Computed values

- V2WMo [F-43m]: DFT-r2SCAN stiffness coefficient c11 385 GPa, stiffness coefficient c12 174 GPa, stiffness coefficient c44 45.2 GPa
- Mg8In3Bi2 intermetallic [Cmmm]: DFT-r2SCAN volume-normalized absorption cross section of a small nanosphere in water (400–700 nm) 11 μm²/μm³, volume-normalized absorption cross section of a small nanosphere in water (700–1350 nm) 3.8 μm²/μm³
- WNiRh intermetallic [Imm2]: DFT-r2SCAN interband imaginary permittivity ε″ at 0.5 eV 34, interband imaginary permittivity ε″ at 0.75 eV 39, interband imaginary permittivity ε″ at 1 eV 40, interband imaginary permittivity ε″ at 1.25 eV 35, interband imaginary permittivity ε″ at 1.5 eV 31, interband imaginary permittivity ε″ at 2 eV 39
- YIr2 intermetallic [P63/mmc], 193Ir nuclear gamma resonance (NGR) spectrum: DFT-r2SCAN average Mössbauer isomer shift (IS) referenced to iridium metal 1.07 mm/s
- double perovskite LiLa2OsO6: DFT-r2SCAN zz component of the Li electric-field-gradient tensor in its principal axis system -0.034 ×10²¹ V/m², unsigned quadrupole coupling constant (QCC) of Li 0.033 MHz, highest ν_NQR(Li) 0.017 MHz, zz component of the La electric-field-gradient tensor in its principal axis system -10.3 ×10²¹ V/m², EFG asymmetry parameter η at the La site 0.49
- Bi3SbS6 [P21/m], holes: HSE06+SOC S at carrier concentration 1e+18 cm⁻³ and T = 600 K 699 μV/K, S at carrier concentration 1e+19 cm⁻³ and T = 600 K 501 μV/K, S at carrier concentration 1e+20 cm⁻³ and T = 600 K 306 μV/K, S at carrier concentration 1e+21 cm⁻³ and T = 600 K 128 μV/K
- MnNi2In3 intermetallic [P4/mmm], 6 GPa: optPBE-vdW theoretical band gap Eg 0.00 eV
- R3m MoS2(0001)/Fm-3m CsF(100) junction: r²SCAN+rVV10 work of separation (WoS) 0.224 J/m^2, shortest film–substrate distance 3.62 angstrom, interface dipole Δ 0.317 eV